DFT results

r²SCAN+rVV10 run on R3̄m RbTmS₂(101̄4) covered by Fm3̄m Au(110) (remark: this method failed a lab check: work of separation) finished: work of separation (WoS) = 1.09 J/m^2
r²SCAN+rVV10 run on Fm-3m SrS(100) on Pm-3m SrTiO3(100) finished: work of separation (WoS) = 0.711 J/m^2, minimum atom–atom distance between film and substrate = 2.47 angstrom, dipole-induced potential shift at the interface = -0.432 eV
r²SCAN+rVV10 run on P6₃mc InN(112̄0) covered by Pm3̄m RuAl(100) (remark: this method failed a lab check: work of separation) finished: work of separation (WoS) = 3.52 J/m^2
r²SCAN+rVV10 run on Cmcm ScSi(010) on P63/mmc Zr2N2S(0001) (remark: this method failed a lab check: work of separation) finished: work of separation (WoS) = 1.51 J/m^2
r²SCAN+rVV10 run on Pt(111) in contact with X1 oxyorthosilicate-structured La₂SiO₅(100) (remark: this method failed a lab check: a work of adhesion's change between two substrates) finished: interfacial cleavage energy = 1.23 J/m^2, adhesion work (no more than twice the surface energy of the metal) = 1.23 J/m^2, angle of contact = 114 deg
r²SCAN+rVV10 run on Cmcm BaPdS₂(110) covered by F4̄3m ZnS(110) finished: work of separation (WoS) = 0.51 J/m^2, minimum atom–atom distance between film and substrate = 2.36 angstrom, dipole-induced potential shift at the interface = 1.65 eV
r²SCAN+rVV10 run on P31c Si₃N₄(101̄0) covered by Cmcm Hf₃AlN(010) (remark: this method failed a lab check: work of separation) finished: work of separation (WoS) = 4.66 J/m^2
r²SCAN+rVV10 run on Pnma Ir₂Si(001) covered by P6₃/mmc Zr(101̄0), fit 3 finished: work of separation (WoS) = 5.26 J/m^2, minimum atom–atom distance between film and substrate = 2.53 angstrom, Φ(Zr) − Φ(Ir₂Si) = -1.18 eV
r²SCAN+rVV10 run on Fd3̄m ZnGa₂O₄(100) covered by C2/m Ga₂O₃(100) finished: work of separation (WoS) = 1.25 J/m^2, minimum atom–atom distance between film and substrate = 1.85 angstrom, dipole-induced potential shift at the interface = 0.476 eV
r²SCAN+rVV10 run on P3̄m1 SnS₂(0001) covered by P3̄m1 Ge₂Sb₂Te₅(0001) finished: work of separation (WoS) = 0.239 J/m^2, minimum atom–atom distance between film and substrate = 3.57 angstrom, dipole-induced potential shift at the interface = -0.590 eV
r²SCAN+rVV10 run on Mo(110) in contact with TiO₂(101) (anatase type) (remark: this method failed a lab check: a work of adhesion's change between two substrates) finished: interfacial cleavage energy = 1.83 J/m^2, adhesion work (no more than twice the surface energy of the metal) = 1.83 J/m^2, angle of contact = 117 deg
r²SCAN+rVV10 run on I4̄2d AgInS₂(110) covered by I4₁/amd ThCl₄(101) finished: work of separation (WoS) = 0.493 J/m^2, minimum atom–atom distance between film and substrate = 2.59 angstrom, dipole-induced potential shift at the interface = 0.249 eV
r²SCAN+rVV10 run on F4̄3m ZnS(110) covered by P6₃/mmc Cr₂AlC(0001), fit 3 (remark: this method failed a lab check: work of separation) finished: work of separation (WoS) = 2.38 J/m^2
r²SCAN+rVV10 run on R3m Sb₂TeSe₂(0001) covered by R3̄c Al₂O₃(0001) finished: work of separation (WoS) = 0.419 J/m^2, minimum atom–atom distance between film and substrate = 2.97 angstrom
r²SCAN+rVV10 run on Fm3̄m NaCl(100) covered by Fm3̄m Co(100) (remark: this method failed a lab check: work of separation) finished: work of separation (WoS) = 0.421 J/m^2
r²SCAN+rVV10 run on Pt(001) in contact with scheelite-structured SrMoO₄(112) (remark: this method failed a lab check: a work of adhesion's change between two substrates) finished: interfacial cleavage energy = 0.93 J/m^2, adhesion work (no more than twice the surface energy of the metal) = 0.93 J/m^2, angle of contact = 129 deg